Within r²SCAN+rVV10 with HSE06 band edges, a missing Ge atom in monoclinic BaSrGeS4 in No. 11 (defect formation energy minimized over growth conditions) (remark: By its imaginary polar vibration the perfect crystal would distort at 0 K, and these numbers are for the undistorted form) is found to have a formation energy with Fermi level in mid gap of 1.35 eV.